DFT results

monoclinic RbAuO2 (space group C2/m, No. 12), fixed KAuO2 cell by DFT-r2SCAN → median energy of the optical transitions 6.718 eV
monoclinic YInCu2Te4 (space group P2/m, No. 10) by TASK → median energy of the optical transitions 3.736 eV